Ta | experimental | Sommerfeld coefficient 6.3 mJ/(mol K²)
Ta | experimental | Sommerfeld coefficient 6.4 mJ/(mol K²)
Au | experimental | Sommerfeld coefficient 0.741 mJ/(mol K²)
Sr | experimental | Sommerfeld coefficient 3.65 mJ/(mol K²)
Mo0.221Re0.222Ru0.278Pd0.102Pt0.183 (hcp) | experimental | Sommerfeld coefficient 2.79 mJ/(mol K²)
Sn | experimental | Sommerfeld coefficient 1.77 mJ/(mol K²)
AuIn2 (Fm-3m, CaF2 type) | experimental | Sommerfeld coefficient 3.15 mJ/(mol K²)
Fe (low temperature) | experimental | Sommerfeld coefficient 4.98 mJ/(mol K²)
YBa2Cu3O6.92 (normal-state electronic term, optimally doped, from analysis near Tc) | experimental | Sommerfeld coefficient 18 mJ/(mol K²)
Co (low temperature) | experimental | Sommerfeld coefficient 5.02 mJ/(mol K²)
ZrAl3 (tetragonal) | experimental | Sommerfeld coefficient 2.7 mJ/(mol K²)
Ca0.97La0.03MnO3 | experimental | Sommerfeld coefficient 2.04 mJ/(mol K²)
Ag (low temperature) | experimental | Sommerfeld coefficient 0.66 mJ/(mol K²)
CeIn3 (cubic) | experimental | Sommerfeld coefficient 130 mJ/(mol K²)
Hf0.30Ta0.70 (Im-3m, A2 (bcc)) | experimental | Sommerfeld coefficient 8.3 mJ/(mol K²)
Zr (1.8 to 4.2 K) | experimental | Sommerfeld coefficient 2.9 mJ/(mol K²)
Pt0.68Fe0.32 (possible contribution from magnetic inhomogeneities) | experimental | Sommerfeld coefficient 9 mJ/(mol K²)
Mg | experimental | Sommerfeld coefficient 1.38 mJ/(mol K²)
NbC0.48 (ε-Fe2N type) | experimental | Sommerfeld coefficient 1.57 mJ/(mol K²)
Zr (α, hcp) | experimental | Sommerfeld coefficient 2.9 mJ/(mol K²)
Cs | experimental | Sommerfeld coefficient 3.23 mJ/(mol K²)
LaMgZn2 (polycrystal) | experimental | Sommerfeld coefficient 5.4 mJ/(mol K²)
Ti0.2V0.8 (Im-3m, bcc) | experimental | Sommerfeld coefficient 10.5 mJ/(mol K²)
UCd11 (normal state, extrapolated to 0 K) | experimental | Sommerfeld coefficient 840 mJ/(mol K²)